rhombohedral scandium oxide (R3m, no. 160) | MACE-MPA-0 (machine-learned potential) | unit-cell volume (hexagonal axes, 15 atoms) 188.5 Å³ | volume per atom 12.57 Å³
rhombohedral ordered Cd₀.₅Zn₀.₅Se (R3m, no. 160) | Stillinger-Weber (force field) | volume of the conventional unit cell (hexagonal axes) 300.9 Å³ | number of atoms in the cell 12
monoclinic cobalt tantalum zirconium silicide (Co₄TaZrSi₄) (C2/m, no. 12) | r2SCAN | volume of the conventional unit cell 257.1 Å³ | number of atoms in the cell 20 | volume per atom 12.86 Å³
hexagonal radium barium tantalum oxide (Ra₂Ba₂Ta₂O₉) (P6₃/mmc, no. 194) | r2SCAN | cell volume V (30 atoms) 540.0 Å³